{"formula": "Fe5Ni6Ge", "sg": "Immm", "xc": "PBEsol", "conventional cell volume [Å³]": 261.9, "number of atoms in the cell": 24, "volume per atom [Å³]": 10.91}
{"formula": "Am2BN2I", "sg": "P2_1/m, monoclinic", "xc": "r2SCAN", "unit cell volume (Z = 4) [Å³]": 540.0}
{"formula": "SrGa4", "sg": "I4/mmm, tetragonal", "xc": "r2SCAN+rVV10", "unit cell volume (Z = 2) [Å³]": 206.2}
{"formula": "V7Ni", "sg": "Pm-3, cubic", "xc": "r2SCAN", "unit cell volume (Z = 1) [Å³]": 103.7}
{"formula": "CoNiPd2", "sg": "P-6m2, hexagonal", "xc": "PBEsol", "cell volume (Z = 2) [Å³]": 102.2}
{"formula": "LiCu3Mn5O12", "sg": "I212121", "xc": "r2SCAN+U", "volume of the conventional unit cell (84 atoms) [Å³]": 843.4}
{"formula": "SBr2", "sg": "P-1", "xc": "r2SCAN+D4", "unit-cell volume [Å³]": 386.4, "number of atoms in the cell": 12}
{"formula": "Pt6InAl", "sg": "P4/mmm, tetragonal", "xc": "WC", "cell volume V [Å³]": 122.6, "number of formula units Z": 1}
{"formula": "K2CeI5Br", "sg": "Cm, monoclinic", "xc": "PBEsol", "unit-cell volume (18 atoms) [Å³]": 745.1}
{"formula": "cubic LaAlO3", "xc": "CHGNet 0.3.0+D3(BJ) (machine-learned potential)", "cell volume [Å³]": 54.14, "number of atoms in the cell": 5, "volume per atom [Å³]": 10.83}
{"formula": "KYGeS4", "sg": "P2_1/m, monoclinic", "xc": "r2SCAN+rVV10", "cell volume (Z = 2) [Å³]": 346.1, "volume per atom [Å³]": 24.72}
{"formula": "CrTiMoO6", "sg": "Cmmm", "xc": "r2SCAN+U", "cell volume [Å³]": 379.8, "number of formula units Z": 4, "volume per atom [Å³]": 10.55}